Simulation summary

At the PBEsol level, the BaRuGa3(110) surface (Pm-3m) shows a WF of 3.83 eV.
According to r²SCAN, the (100) surface of Ti4GeSi3 (P21/m) (ending in 2 Ti over GeSi) has a WF of 3.94 eV.
At the PBEsol level, the Cu3Al4(11-20) surface (R-3m) (t_film = 7.0 Å) shows a WF of 4.38 eV.
According to r²SCAN, the (100) surface of LaIrSi (P213) (ending in Si over La) has a WF of 3.39 eV.
At the r²SCAN level, the NbWTc2(331) surface (Fm-3m) shows a WF of 4.23 eV.
According to r²SCAN, the CoIrP(110) surface (F-43m) (CoIrP-terminated, with CoIrP beneath) has a WF of 4.90 eV.
According to r²SCAN, the Ca3Al2Ge4(010) surface (C2/m) (t_film = 8.2 Å) (remark: doubtful) has a WF of 3.52 eV.
According to r²SCAN, the BaAg2Ge2(001) surface (I4/mmm) (terminated by a half-occupied layer of Ba, with Ge beneath) has a WF of 2.27 eV.
According to r2SCAN+rVV10, the GdPt2Si2(101) surface (P4/nmm) has a WF of 3.40 eV.
At the PBEsol level, a (110) film of ErPd2Sn (about 9 Å thick, with Li for the outermost Er) shows a WF of 3.84 eV.
At the r2SCAN+rVV10 level, the GaGeSb(10-10) surface (P-3m1) (GeSb-terminated, with GeSb beneath) shows a WF of 4.69 eV.
According to HSE12s, a thin film exposing the (101) face of Zr2Ge (thickness ~10 Å, Si replacing the outermost Ge atoms) (remark: doubtful: this k-mesh is coarse for a metal) has a WF of 3.32 eV.
At the r²SCAN level, the CaCo2Sn2(101) surface (I4/mmm) (t_film = 11.7 Å) shows a WF of 4.19 eV.
At the r²SCAN level, the half-Heusler HoAuPb(111) surface (Ho-terminated, with Au beneath) shows a WF of 3.22 eV.
At the r²SCAN level, the Pd5AlSi(001) surface (P4/mmm) (PdAl-terminated, with 2 Pd beneath) shows a WF of 4.55 eV.
According to r²SCAN, the Mn3Al5(101) surface (I4/mmm) (terminated by a half-occupied layer of Mn, with Al beneath) has a WF of 4.37 eV.